formula; space group; system; functional; result
rhombohedral IrBO3; R-3c, rhombohedral; temperature: 300, mass of: Ir, mass: 102.9; Boltzmann equation in r²SCAN, with Ir's mass set to 102.9; "orientation-averaged phonon thermal conductivity at room temperature from the Boltzmann transport equation using r²SCAN and a modified mass for one element 64.02 W/(m K); lattice thermal conductivity along the most conductive direction at room temperature (BTE, r2SCAN, atomic mass of one element changed) 66.12 W/(m K); lattice thermal conductivity along the least conductive direction at room temperature (BTE, r2SCAN, one element's atomic mass modified) 59.81 W/(m K); κ_lat anisotropy ratio (max/min) at room temperature from the r2SCAN phonon BTE with mass substitution on a single element 1.11; isotopically pure average lattice thermal conductivity at room temperature (r2SCAN, BTE, one element's mass changed) 64.60 W/(m K); mean fractional linewidth ⟨Γ/ω⟩ at room temperature from the phonon BTE (r2SCAN, one element assigned a different mass) 0.47 %"
rhombohedral SrPdGaAl; R3m, rhombohedral; -; r²SCAN; "shortest Pd–Al bond length 2.54 Å; shortest Pd–Ga bond length 2.58 Å; shortest Sr–Ga bond length 3.36 Å"
CrCoGe; Pnma; -; r²SCAN; total magnetic moment per atom 0.00 μB per atom
monoclinic LiO2I; C2/c, monoclinic; -; HSEsol; "photon energy at which the absorption coefficient reaches 10 μm⁻¹ 2.631 eV; reflectance R at λ = 589 nm 25.96 %; index of refraction at 589 nm 3.074; extinction coefficient at 589 nm 0.091; index of refraction at 193 nm 1.712; extinction coefficient at 193 nm 1.428"